First-principles data

Q: What does r2SCAN give for Mg3N2 (space group R-3c) (at 300 K)?
A: The frequency below which heat is carried (50%) is 124 cm-1 and the frequency below which heat is carried (90%) is 333 cm-1.

Task: estimate the r2SCAN result for MoGd2O6 (space group C2/c, No. 15) (temperature: 300 K).
Answer: frequency below which heat is carried (50%) 52 cm-1 and frequency below which heat is carried (90%) 178 cm-1

Task: estimate the r2SCAN result for AlZn2CuS4 (space group I-42m, No. 121) (temperature: 300 K).
Answer: frequency below which heat is carried (50%) 39 cm-1 and frequency below which heat is carried (90%) 69 cm-1

Q: What does r2SCAN+U give for PdNi3O6 (space group R3, No. 146) (temperature: 600 K)?
A: The frequency below which heat is carried (50%) is 92 cm-1 and the frequency below which heat is carried (90%) is 179 cm-1.

Q: What does r2SCAN give for CrN2 (space group P-6m2, No. 187) (temperature: 600 K)?
A: The frequency below which heat is carried (50%) is 233 cm-1 and the frequency below which heat is carried (90%) is 404 cm-1.

Q: What does r2SCAN give for B6C (space group R-3m, No. 166) (temperature: 300 K)?
A: The frequency below which heat is carried (50%) is 176 cm-1 and the frequency below which heat is carried (90%) is 357 cm-1.

Task: estimate the r2SCAN result for SrPtB2O6 (space group R-3, No. 148) (temperature: 600 K).
Answer: frequency below which heat is carried (50%) 69 cm-1 and frequency below which heat is carried (90%) 165 cm-1

Task: estimate the r2SCAN result for BaBiO4B (space group C2/m, No. 12) (temperature: 300 K).
Answer: frequency below which heat is carried (50%) 41 cm-1 and frequency below which heat is carried (90%) 199 cm-1

Q: What does r2SCAN give for MgB7 (space group Imma, No. 74) (temperature: 600 K)?
A: The frequency below which heat is carried (50%) is 258 cm-1 and the frequency below which heat is carried (90%) is 604 cm-1.

Q: What does r2SCAN give for Fe3V2Ge2 (space group R3m, No. 160) (temperature: 600 K)?
A: The frequency below which heat is carried (50%) is 105 cm-1 and the frequency below which heat is carried (90%) is 253 cm-1.

Task: estimate the r2SCAN+rVV10 result for BiCa2Ba2AsO (space group I4mm, No. 107) (temperature: 300 K).
Answer: frequency below which heat is carried (50%) 35 cm-1 and frequency below which heat is carried (90%) 178 cm-1

Task: estimate the r2SCAN result for Gd2Si2O7 (space group P2_1/c, No. 14) (temperature: 300 K).
Answer: frequency below which heat is carried (50%) 52 cm-1 and frequency below which heat is carried (90%) 178 cm-1

Task: estimate the r2SCAN result for rutile MgF2 (space group P4_2/mnm, No. 136) (temperature: 600 K).
Answer: frequency below which heat is carried (50%) 162 cm-1 and frequency below which heat is carried (90%) 342 cm-1

Task: estimate the r2SCAN result for PbNa6O5 (space group I4mm, No. 107) (temperature: 300 K).
Answer: frequency below which heat is carried (50%) 56 cm-1 and frequency below which heat is carried (90%) 191 cm-1

Task: estimate the r2SCAN+U result for MnIn2F6 (space group P-1) (at 300 K).
Answer: frequency below which heat is carried (50%) 48 cm-1 and frequency below which heat is carried (90%) 218 cm-1

Task: estimate the r2SCAN result for calcium ferrite-type CaAl2O4 (space group Pnma) (at 300 K).
Answer: frequency below which heat is carried (50%) 152 cm-1 and frequency below which heat is carried (90%) 345 cm-1